Calculated properties

Zr2Cl3 (zirconium chloride) in P-3m1, start: r²SCAN
functional: G₀W₀@r²SCAN
G0W0 quasiparticle lifetime of electrons 2 eV above the Fermi level: 10.3 fs
inelastic mean free path (IMFP) of 2 eV electrons from G₀W₀: 3.8 nm
G0W0 quasiparticle lifetime of holes 2 eV below the Fermi level: 6.3 fs
inelastic scattering length of holes at 2 eV in the G0W0 approximation: 0.6 nm
inelastic mean free path (IMFP) of 5 eV electrons from G₀W₀: 0.6 nm

ScSe (scandium selenide) in P6_3/mmc
functional: G₀W₀@r²SCAN
G0W0 quasiparticle lifetime of electrons 2 eV above the Fermi level: 1.8 fs
inelastic mean free path (IMFP) of 2 eV electrons from G₀W₀: 0.4 nm
inelastic mean free path (IMFP) of 5 eV electrons from G₀W₀: 0.5 nm